Q: What does PET-OMat-S (machine-learned potential) give for KCdP in #187?
A: The unit cell volume is 87.60 Å³ and the number of atoms in the cell is 3.